Computed values

When rutile iron dioxide is calculated with DFT-r2SCAN, the enthalpy of formation is -1.33 eV/atom.